Calculated properties

Within r2SCAN, Zn4AgTi3 (Pmmm) is found to have a modulus of rigidity of 36.5 GPa, a Young modulus of 98.7 GPa, a Poisson ratio (ν) of 0.35, a theoretical density of 6.88 g/cc, an inverse volume compressibility of 111 GPa and a universal elastic anisotropy (A_U) of 18.

Within r2SCAN, Nb3TiO6 (R-3) is found to have a modulus of rigidity of 79 GPa and a Young modulus of 205 GPa.

W2InAgO8 (P2/c) was studied in r2SCAN, where its modulus of rigidity equals 38.8 GPa, its Young modulus equals 104 GPa, its Poisson ratio (ν) equals 0.34, its theoretical density equals 7.89 g/cc, its inverse volume compressibility equals 110 GPa and its universal elastic anisotropy (A_U) equals 0.89.

Zn2Zr4O (C2/m) was studied in r2SCAN, where its modulus of rigidity equals 71.5 GPa, its Young modulus equals 182 GPa, its Poisson ratio (ν) equals 0.27, its theoretical density equals 6.92 g/cc, its inverse volume compressibility equals 131 GPa and its universal elastic anisotropy (A_U) equals 0.28.

La3Ni2Si3 (Cmcm) was studied in r2SCAN, where its modulus of rigidity equals 24 GPa and its Young modulus equals 65 GPa.

Within r2SCAN, AlMgY2 (Fm-3m) is found to have a modulus of rigidity of 39.6 GPa, a Young modulus of 96.3 GPa, a Poisson ratio (ν) of 0.22, a theoretical density of 3.80 g/cc, an inverse volume compressibility of 56.9 GPa and a universal elastic anisotropy (A_U) of 1.9.

Within r2SCAN, CuPd3Y2Ge4 (P-4m2) is found to have a modulus of rigidity of 31.5 GPa, a Young modulus of 87.0 GPa, a Poisson ratio (ν) of 0.38, a theoretical density of 7.85 g/cc, an inverse volume compressibility of 121 GPa and a universal elastic anisotropy (A_U) of 0.53.

Within r2SCAN+U, CrPO4 (Pnma) is found to have a modulus of rigidity of 85.2 GPa, a Young modulus of 210 GPa, a Poisson ratio (ν) of 0.23, a theoretical density of 3.86 g/cc, an inverse volume compressibility of 126 GPa and a universal elastic anisotropy (A_U) of 0.40.

Rh2FeCuO5 (R3m) was studied in r2SCAN+U, where its modulus of rigidity equals 57 GPa and its Young modulus equals 156 GPa.

ZrMg4Sc5 (P4/mmm) was studied in r2SCAN, where its modulus of rigidity equals 26.3 GPa, its Young modulus equals 67.9 GPa, its Poisson ratio (ν) equals 0.29, its theoretical density equals 2.93 g/cc, its inverse volume compressibility equals 53.9 GPa and its universal elastic anisotropy (A_U) equals 9.2.

Within r2SCAN, CuNiSr2P2 (P-6m2) is found to have a modulus of rigidity of 48.1 GPa, a Young modulus of 120 GPa, a Poisson ratio (ν) of 0.25, a theoretical density of 4.91 g/cc, an inverse volume compressibility of 77.3 GPa and a universal elastic anisotropy (A_U) of 0.11.

MgNbRuIn (F-43m) was studied in r2SCAN+rVV10, where its modulus of rigidity equals 53 GPa and its Young modulus equals 142 GPa.

C10H8O6Zn (C2/c) was studied in r2SCAN+rVV10, where its modulus of rigidity equals 6.0 GPa, its Young modulus equals 15.9 GPa, its Poisson ratio (ν) equals 0.32, its theoretical density equals 1.92 g/cc, its inverse volume compressibility equals 12.6 GPa and its universal elastic anisotropy (A_U) equals 7.9.

Sn5MgTe6 (C2/m) was studied in r2SCAN+rVV10, where its modulus of rigidity equals 28.4 GPa, its Young modulus equals 70.8 GPa, its Poisson ratio (ν) equals 0.25, its theoretical density equals 6.20 g/cc, its inverse volume compressibility equals 46.7 GPa and its universal elastic anisotropy (A_U) equals 2.0.

ordered Sr0.5Ca0.5O (R-3m) was studied in r2SCAN, where its modulus of rigidity equals 67.7 GPa, its Young modulus equals 167 GPa, its Poisson ratio (ν) equals 0.23, its theoretical density equals 4.30 g/cc, its inverse volume compressibility equals 104 GPa and its universal elastic anisotropy (A_U) equals 0.02.

H4O5S (P2_1/c) was studied in r2SCAN+rVV10, where its modulus of rigidity equals 10.8 GPa, its Young modulus equals 28.0 GPa, its Poisson ratio (ν) equals 0.30, its theoretical density equals 2.09 g/cc, its inverse volume compressibility equals 20.5 GPa and its universal elastic anisotropy (A_U) equals 2.4.